SmNiBi2 [P4/nmm, tetragonal] by DFT (r2SCAN) => unit-cell volume (Z = 2) 198.2 Å³, volume per atom 24.78 Å³
GdF3 [Pnma] by DFT (r2SCAN) => unit cell volume 201.0 Å³, number of atoms in the cell 16